First-principles data

formula	space group	case	method	result
Cd2Sb2O7	Imma	neutral O vacancy	hybrid DFT (HSE06)	change of the net moment by a vacancy 0.00 μB
film of cubic RbGeI3 (100) on cubic SrS (100)	-	-	r2SCAN+rVV10	work of separation 0.342 J/m²; shortest distance across 2.53 Å; interface dipole 1.84 eV
CsGe2Br5	P1, #1	-	HSEsol	net moment 0.0 μB per atom
Y2AgGaO5	P-6m2	-	DFT (r2SCAN)	energy of formation -2.8 eV per atom
CsCu2Sc3Te6	C2/m, #12	-	HSE06 with spin–orbit coupling	undoped Seebeck coefficient (third, 300 K) 215 μV/K; undoped Seebeck coefficient (third, 600 K) 126 μV/K; undoped Seebeck coefficient (third, 900 K) 115 μV/K
CdScNpO6	P-31c, #163	-	DFT (r2SCAN)	energy of formation -2.6 eV per atom
LaAs2P	Pm, #6	holes	HSE06 with spin–orbit coupling	Seebeck coefficient at 900 K (doping 1e+18 per cm³) -14 μV/K; Seebeck coefficient at 900 K (doping 1e+19 per cm³) 4 μV/K; Seebeck coefficient at 900 K (doping 1e+20 per cm³) 136 μV/K; Seebeck coefficient at 900 K (doping 1e+21 per cm³) 126 μV/K
Co4Sb3AsS4	P1, #1	-	PET-OMat-S+D3(BJ) (machine-learned potential)	transverse speed of sound in a polycrystal 3.501 km/s; elastic Debye temperature 462.6 K